SrSn3 (R-3m) by r²SCAN → Re ε_r at 633 nm wavelength -14, ε″(633 nm) 26